Calculated properties

crystal & symmetry & theory & result \\
\hline
Co2PdPtNi8 & C2/m, no. 12 & EAM (force field) & unit cell volume 275.0 Å³; number of atoms in the cell 24 \\
WMoN2 & P3m1, no. 156 & PET-OMat-S (machine-learned potential) & conventional cell volume (8 atoms) 81.54 Å³ \\
CaMnS2O8 & C2/m & B3LYP & unit cell volume 324.0 Å³; number of atoms in the cell 24 \\
NbSiC2 & P3m1, no. 156 & PBEsol & unit cell volume (Z = 1) 48.65 Å³; volume per atom 12.16 Å³ \\
AgAl3As2Te2 & P-4m2 & r²SCANh & cell volume V (Z = 1) 211.8 Å³ \\
Na3MgNi4O8 & P2/m & r2SCAN & unit cell volume 153.1 Å³; number of atoms in the cell 16 \\
sodium sulfocyanate (NaSCN) & Pnma, no. 62 & PBE & cell volume V (Z = 4) 320.5 Å³ \\
YPd3P & I4mm, no. 107 & PET-OMAD-S (machine-learned potential) & unit cell volume 169.1 Å³; number of formula units Z 2; volume per atom 16.91 Å³ \\
B1 yttrium monosulphide & - & PBEsol & volume of the unit cell 162.7 Å³; number of formula units Z 4; volume per atom 20.34 Å³ \\
NiPtAl2 & P21 & r2SCAN & volume of the conventional unit cell 213.8 Å³; number of formula units Z 4; volume per atom 13.36 Å³ \\
HfTiFe2Ir2Ga2 & P-4m2, no. 115 & PBEsol & cell volume V (8 atoms) 110.1 Å³ \\
ZrTi4Ir & C2/m, no. 12 & PBEsol & unit cell volume (Z = 2) 199.7 Å³; volume per atom 16.64 Å³ \\